First-principles data

crystal  symmetry  system  functional  remark  result
Co-Ni-Cu-Al compound CoNi2Cu3Al6  Cmmm  neutral antisite Ni on the Cu sublattice (next to 8 Al, 3 Cu and 3 Ni), 24-atom supercell, referenced to the pure elements  DFT (r2SCAN)  -  E_f -0.8 eV
Pd-Mg-Al compound Pd4Mg3Al  P4/mmm  P4/mmm configuration, 33% heteroatomic pairs  DFT (r2SCAN)  doubtful  energy relative to the ordered Im-3m structure -4.380 meV atom⁻¹
trigonal SrMg2Sb2 (10-11) with a fcc Al (100) overlayer  -  -  r2SCAN+rVV10  -  shortest film–substrate distance 2.88 Å; interface dipole 0.840 eV
bixbyite indium oxide  Ia-3  F–Zn defect pair (F_O–Zn_In)  hybrid DFT (HSE06)  -  transition level ε(0/+) measured from the VBM 0.50 eV; transition level ε(0/+) measured down from the CBM 2.10 eV
K2NiF4-type La2NiO4  -  O 1s level  r2SCAN+U  -  EB referred to the valence-band maximum (VBM) 528.72 eV
Li2TiI6  R-3  -  rVV10  -  softest optical mode frequency at q = 0 (negative if unstable) 49.54 cm-1
C11H12N2O3S  P-1  -  r2SCAN+rVV10 shifted to the HSE06 gap  -  real part of the refractive index at 589 nm with the electric field 42° off the a axis 1.76; index of refraction at 589 nm along a principal axis tilted 44° from b 1.79; index of refraction at 589 nm for light polarized 38° from the c-axis 2.00
Sr3Co2TaO9  C2  -  r2SCAN+U and HSE06  -  high-frequency relative permittivity 7.91; lattice contribution to the permittivity ε_latt 42.4; n 2.81; optical birefringence 1.081; below-gap reflectance 0.226; electronic polarisability 30.2 Å³ per formula unit
oxygen (O)  P4_2/mnm  -  DFT (LDA)  -  V/N 15 Å³/atom
CaNi4P3  P4/mmm  -  DFT (r2SCAN)  -  worst-axis resistivity scaling figure of merit ρ0 × λ 13.9 ×10⁻¹⁶ Ω m²
Ca4PtO6  R-3c  -  DFT (r2SCAN)  -  specific heat at constant volume at 298 K 0.492 kJ/(kg K)
TiAg  Pm-3m  -  WC  -  electronic DOS in a window of about ±0.2 eV centered on the Fermi energy 0.939 states/eV per atom; average Fermi velocity 2.921 10⁵ m/s; spin polarisation of the electronic states near the Fermi level 4.58 %; largest single-site spin moment (m_max) 0.693 μ_B
Sn2SbAsSTe4  C2/m  -  SOGGA  doubtful: it includes the strain energy of another functional's geometry  formation energy per atom -0.2 eV atom⁻¹
α-NiS  P63/mmc  -  DFT (r2SCAN)  -  electron occupation of the 3d subshell per nickel atom 8.5; centre of gravity of the occupied Ni 3d states with respect to the top of the valence band -2.61 eV; electron occupation of the 3p subshell per sulfur atom 4.8; centre of gravity of the occupied S 3p states with respect to the top of the valence band -4.14 eV
spinel cadmium chromium sulfide  -  T/K = 600  DFT (r2SCAN)  -  frequency at 50% cumulative lattice thermal conductivity 51 cm-1; frequency at 90% cumulative lattice thermal conductivity 174 cm-1
Ba2CdZnSb2F2  P-4m2  -  hybrid DFT (HSE06)  -  calculated bandgap 0.5 eV
neodymium copper silicide (Nd3Cu4Si4)  Immm  -  DFT (r2SCAN)  -  V/N 18 Å³/atom
silver bismuth tin sulfide (Ag3Bi3SnS8)  R-3m  -  DFT (r2SCAN)  -  u_rms,∥c(Ag, 298 K) 0.135 Å; root-mean-square displacement of silver perpendicular to the c axis at 298 K 0.160 Å; u_rms,∥c(Bi, 298 K) 0.132 Å; root-mean-square displacement of bismuth perpendicular to the c axis at 298 K 0.105 Å; u_rms,∥c(Sn, 298 K) 0.109 Å; root-mean-square displacement of tin perpendicular to the c axis at 298 K 0.099 Å
Ta3SBr7  Cm  T/K = 300  r2SCAN+rVV10  -  phonon thermal conductivity along the a axis 5.9 W m-1 K-1; κL,b 5.9 W m-1 K-1; lattice thermal conductivity along the c axis 3.5 W m-1 K-1
Gd2Bi2O7  Fd-3m  -  DFT (r2SCAN)  -  PDOS(EF) of gadolinium 5d orbitals per eV per atom of Gd 0.074; PDOS(EF) of gadolinium 4f orbitals per eV per atom of Gd 0.040; PDOS(EF) of bismuth 6s orbitals per eV per atom of Bi 0.72; PDOS(EF) of bismuth 6p orbitals per eV per atom of Bi 0.030; PDOS(EF) of oxygen 2p orbitals per eV per atom of O 0.50
Ta7Fe6  R-3m  -  DFT (r2SCAN)  -  average linear thermal expansion coefficient at 1000 K 6.3 ppm/°C; average linear thermal expansion coefficient at 1300 K 6.3 ppm/°C
Pb2TiSiO6  P4/mmm  -  vdW-DF-C09  -  orientationally averaged effective hole mass (harmonic average) 0.394 mₑ
Ni-Ir-Cu compound NiIr2Cu  P4mm  -  DFT (r2SCAN)  -  rigidity modulus 127 GPa; E-modulus 325 GPa; negative ratio of transverse to axial strain 0.28; density 16.6 g/cm³; B 239 GPa; universal elastic anisotropy index 1.1
Mg-Y-Pt compound MgYPt2  -  thin (110)-oriented layer, film thickness ~7 Å  LDA (VWN)  doubtful  electronic DOS in a window of about ±0.2 eV centered on the Fermi energy 0.302 states/eV per atom